DFT results

hybrid DFT (HSE06) run on ordered Hg0.5Cd0.5Se [Pmc21, no. 26] finished: volume per atom = 29.3 Å³ per atom
DFT (r2SCAN) run on Y5RhZn4 [P4/mmm, no. 123] finished: orbital-resolved DOS at EF for Y 4d (eV⁻¹ per Y atom) = 1.06, orbital-resolved DOS at EF for Rh 4d (eV⁻¹ per Rh atom) = 0.44, orbital-resolved DOS at EF for Zn 3d (eV⁻¹ per Zn atom) = 0.020
WC run on layered LiMoO2 [R-3m, no. 166], 4 GPa finished: computed E_gap = 0.00 eV
DFT (r2SCAN) run on CaMg2Ag4Zn [R-3m, no. 166] finished: real relative permittivity (n² − k²) at 633 nm = -15, optical dielectric constant (imaginary part, 633 nm) = 9.9
r2SCAN+rVV10 run on trigonal MgI2(0001) grown on monoclinic HfSe3(001) finished: work of separation W_sep = 0.241 J/m^2, d_min (film–substrate) = 3.93 Å, interface dipole = -0.0403 eV
DFT (r2SCAN) run on IrPd2Sn4 [R-3m] finished: real relative permittivity (n² − k²) at 633 nm = 2.3, optical dielectric constant (imaginary part, 633 nm) = 20
DFT (r2SCAN) run on PbU2S5 [P21/c, no. 14] finished: B/G = 1.76, compressional wave velocity = 3.50 km/s, sound velocity vT (shear mode) = 1.99 km/s, average sound speed v_avg = 2.21 km/s, Debye temperature θD = 230 K, minimum lattice thermal conductivity κ_min = 0.51 W/m·K
PBEsol+DMFT run on AgCo [P4/mmm] finished: largest paramagnetic-state d-shell local moment at long times = 1.668 Bohr magnetons, max. instantaneous d moment = 1.868 Bohr magnetons
DFT (r2SCAN) run on ordered Pd7Sb0.5As0.5 [Amm2, no. 38] finished: resistivity–mean free path product along the worst axis = 15.1 ×10⁻¹⁶ Ω m²
DFT (r2SCAN) run on Mg4Pd3Au [R-3m, no. 166], (01-18) surface, Mg4Pd3Au-terminated, with Mg4Pd3Au beneath finished: directionally averaged tensile surface stress = 1.4 N/m
r2SCAN+rVV10 run on CsLaHgI6 [C2] finished: mean net atomic charge of Cs from Bader analysis = 0.85 e, mean net atomic charge of La from Bader analysis = 1.88 e, mean net atomic charge of Hg from Bader analysis = 0.49 e, mean net atomic charge of I from Bader analysis = -0.54 e
DFT (r2SCAN) run on La4RuSb [P21/m, no. 11] finished: Fermi-level DOS including spin-orbit effects = 0.79 per eV per atom
r2SCAN + SOC run on ScGa(BO3)2 [R-3, no. 148], holes finished: highest power factor normalised by the relaxation time at 300 K = 29 ×10¹⁰ W/(m K² s), highest power factor normalised by the relaxation time at 600 K = 53 ×10¹⁰ W/(m K² s), highest power factor normalised by the relaxation time at 900 K = 60 ×10¹⁰ W/(m K² s)
DFT (PBEsol) run on Zr2CoNi [P21/m], -0.5% biaxial strain in the (001) plane finished: lowest optical phonon frequency at Γ (imaginary shown as negative) = 92.42 cm-1
DFT (r2SCAN) run on Ti5TaN6 [P-3m1, no. 164] finished: computed E_gap = 0.00 eV
rVV10 run on InSbSeTe2 [C2/m, no. 12] finished: lowest optical phonon frequency at Γ (imaginary shown as negative) = 39.02 cm-1
r2SCAN+rVV10 run on Sr4GaP4 [P42/nmc, no. 137] finished: average Bader volume of Sr = 20.0 Å^3, average Bader volume of Ga = 13.7 Å^3, average Bader volume of P = 37.4 Å^3
RPBE run on PrAgAs2 [P4/nmm, no. 129], (112) surface finished: DFT (RPBE) adsorption energy for H* = -0.05 eV
DFT (r2SCAN) run on Rb2Zn2O3 [C2/m, no. 12] finished: formation energy relative to the convex hull = 12 meV per atom, cohesive energy = 3.35 eV per atom, ρ_calc = 5.06 g cm⁻³
DFT (r2SCAN) run on PrCuSn [P63/mmc] finished: density of states at the Fermi level = 0.25 per eV per atom
r2SCAN+rVV10 run on tetragonal Sn(100) grown on cubic RuAl(110) finished: work of separation W_sep = 2.71 J/m^2, d_min (film–substrate) = 2.67 Å, work function difference (Sn minus RuAl) = -0.701 eV
EAM (force field) run on Ni3Pt4Cu [P4/mmm, no. 123] finished: stiffness matrix element C44 = 86.45 GPa, νH = 0.377, longitudinal acoustic velocity (polycrystalline average) = 4.128 km/s, transverse acoustic velocity vT in polycrystalline form = 1.835 km/s, elastic-constant Debye temperature TD = 264.5 K
DFT (r2SCAN) run on MoMn2 [P63/mmc, no. 194] finished: net magnetic moment μ = 0.00 μB per atom
DFT (r2SCAN) run on V2Fe3Ge [P63/mmc, no. 194] finished: net magnetic moment μ = 0.00 μB per atom